DFT results

According to SevenNet-l3i5+D3(BJ) (machine-learned potential), Zn2HfGeO6 (R3) has a unit-cell volume (hexagonal axes) of 320.1 Å³ and a number of formula units Z of 3.
According to GGA-PBEsol, FePt5 intermetallic (P4/mmm) has a unit-cell volume (Z = 1) of 86.96 Å³.
According to GGA-PBE, PtCuAl3 intermetallic (P3m1) has a unit-cell volume (5 atoms) of 78.94 Å³.
According to B3PW91, the sodium silver selenide NaAgSe (F-43m) has a unit-cell volume of 282.5 Å³ and a number of formula units Z of 4.
According to GGA-PBE, D024 Pd3Ti (P63/mmc) has a unit-cell volume of 241.9 Å³ and a number of atoms in the cell of 16.
At the PBE+U level, EuZnAl intermetallic (Pnma) shows a unit-cell volume (12 atoms) of 282.5 Å³.
At the HSE level, Cu3NiAl4 intermetallic (P4/mmm) shows a unit-cell volume of 102.1 Å³, a number of formula units Z of 1 and a volume per atom of 12.76 Å³.
At the rVV10 level, As3Se4 (R-3m) shows a unit-cell volume (hexagonal axes) of 508.1 Å³, a number of atoms in the cell of 21 and a volume per atom of 24.20 Å³.
According to r2SCAN+rVV10, KNa2BP2 (Pnnm) has a unit-cell volume (12 atoms) of 301.8 Å³.
According to r2SCAN+D3(BJ), GeSiC (Ima2) has a unit-cell volume of 161.2 Å³ and a number of formula units Z of 4.
According to GGA-PBEsol, antifluorite sodium selenide (Fm-3m) has a unit-cell volume of 311.4 Å³, a number of formula units Z of 4 and a volume per atom of 25.95 Å³.
At the GGA-PBEsol level, the yttrium nickel boride YNi3B2 (P6/mmm) shows a unit-cell volume (Z = 1) of 65.17 Å³ and a volume per atom of 10.86 Å³.